{"compound": "BaMgZn2In2", "space_group": "P-3m1", "method": "r²SCAN", "mean Bader basin volume (Ba) [Å³]": 30.3, "mean Bader basin volume (Mg) [Å³]": 7.5, "mean Bader basin volume (Zn) [Å³]": 24.6, "mean Bader basin volume (In) [Å³]": 32.6}
{"compound": "MgTi2", "space_group": "Cmcm", "method": "r²SCAN", "mean Bader basin volume (Mg) [Å³]": 8.4, "mean Bader basin volume (Ti) [Å³]": 24.0}